Computed values

formula; symmetry; theory; remark; result; experiment
delafossite cuprous ferrite; -; AM05; the same as without the splitting, since it is a metal in AM05; ω_max(Γ) with LO-TO splitting 673 cm⁻¹; -
zinc telluride (ZnTe); -; BLYP; -; "ω_max(Γ) with LO-TO splitting 181 cm⁻¹; ω_LO(Γ) 181 cm⁻¹"; zone-centre LO phonon 206 cm⁻¹ (zincblende, single crystal, 298 K, Raman scattering)
cubic barium zirconate; -; revPBE; -; ω_max(Γ) with LO-TO splitting 644 cm⁻¹; -
perovskite potassium copper fluoride; I4/mcm; r2SCAN; with HSE06's ε∞; ω_max(Γ) with LO-TO splitting 565 cm⁻¹; -
211 MAX phase AlNb2C; -; r2SCAN+D3; the same as without the splitting, since it is a metal in r²SCAN+D3; ω_max(Γ) with LO-TO splitting 643 cm⁻¹; -
Li3NiCoMnO6; C2; BLYP; -; ω_max(Γ) with LO-TO splitting 592 cm⁻¹; -
perovskite neodymium gallate; -; RPBE; -; ω_max(Γ) with LO-TO splitting 607 cm⁻¹; -